With r2SCAN+rVV10 shifted to the HSE06 gap, we obtain for Rb₂MnTe₂ (Ibam) a refractive index along the a axis at 589 nm of 2.22, a refractive index n along [010] at λ = 589 nm of 2.24 and an index of refraction along c at a wavelength of 589 nm of 2.38.
Calculations on Rb₂Tl₂S₃ (C2/m) with r2SCAN+rVV10 shifted to the HSE06 gap yield a direct absorption edge (α = 10 μm⁻¹) of 1.35 eV and an ideal PCE at 0.5 μm absorber thickness (direct transitions only) of 23.7 %.
With DFT (PBEsol), we obtain for BaMgSe₂O₆ (R3̄) a volume of 14.8 Å3/atom.
Calculations on TbPO₄(110) [I4₁/amd] on BaSnO₃(100) [Pm3̄m] with r2SCAN+rVV10 yield an interface separation energy of 0.986 J m⁻², a shortest nearest-neighbor distance across the interface of 2.09 Å and an interface dipole of 1.03 eV.
With DFT (r2SCAN), we obtain for Ba₃Pt₂O₉ (R3̄c) (calculated at 300 K) a frequency ω at which the normalized cumulative κL of 100 nm grains reaches 50% of 55 cm⁻¹ and a frequency ω at which the normalized cumulative κL of 100 nm grains reaches 90% of 117 cm⁻¹.
Calculations on Zn₂Se₃O₈ (C2/c) with DFT (r2SCAN) yield an energy above the hull (EAH) of 16 meV/atom, a cohesive energy Ec of 3.63 eV/atom and a mass per unit volume of 4.34 g/cc.
With hybrid DFT (HSE06), we obtain for N on O's site next to a vacancy of O in HfSiO4 (I41/amd) (remark: the host may rearrange around N_O–v_O(+6); N_O–v_O(+6) may not be converged) a net spin magnetic moment ms at defect charge +6 of 1 μB.
Calculations on Ba₂AlBiO₆ (Fm3̄m) with DFT (r2SCAN) yield a cell length a of 8.131 Å, a mass per unit volume of 7.494 g/cc and an average distance from each atom to its closest neighbor of 2.152 Å.